SrRu2Sn3 [Cmcm] / r²SCAN / Fermi-level DOS including spin-orbit effects: 0.55 per eV per atom
Sr2AuZn4Ga3 [P-4m2] / r²SCAN / Fermi-level DOS including spin-orbit effects: 0.47 per eV per atom
NbW3Mo8 [Cmmm] / r²SCAN / Fermi-level DOS including spin-orbit effects: 0.46 per eV per atom
V6SnAs [Pm-3] / r²SCAN / Fermi-level DOS including spin-orbit effects: 0.79 per eV per atom
HfNi5Ge [P4/mmm] / r²SCAN / Fermi-level DOS including spin-orbit effects: 0.22 per eV per atom
Rh5AuGa4 [P4/mmm] / r²SCAN / Fermi-level DOS including spin-orbit effects: 0.30 per eV per atom
MgIn15Sn4 [P4/mmm] / r²SCAN / Fermi-level DOS including spin-orbit effects: 0.45 per eV per atom
Mg3Rh2Au [Cmmm] / r²SCAN / Fermi-level DOS including spin-orbit effects: 0.23 per eV per atom
Mg6IrAg3 [P21/m] / r²SCAN / Fermi-level DOS including spin-orbit effects: 0.30 per eV per atom
MnAu3Zn4 [C2/m] / r²SCAN / Fermi-level DOS including spin-orbit effects: 0.27 per eV per atom
Ba2In2Sb3 [C2/m] / r2SCAN+rVV10 / Fermi-level DOS including spin-orbit effects: 0.17 per eV per atom
CrW2Te2Se4 [Pc] / r2SCAN+rVV10 / Fermi-level DOS including spin-orbit effects: 0.06 per eV per atom
EuIr2Ga8 [Pbam] / r²SCAN / Fermi-level DOS including spin-orbit effects: 0.23 per eV per atom
ordered ScTe0.5S0.5 [R3m] / r²SCAN / Fermi-level DOS including spin-orbit effects: 0.12 per eV per atom
La4SiTeSe2 [P2/m] / r2SCAN+rVV10 / Fermi-level DOS including spin-orbit effects: 0.40 per eV per atom
Dy12Re5C15 [P-62m] / r²SCAN / Fermi-level DOS including spin-orbit effects: 0.29 per eV per atom